1. ThBa3N2Br in R3m, #160: r²SCAN+rVV10 unit cell volume (hexagonal axes, 21 atoms) 601.6 Å³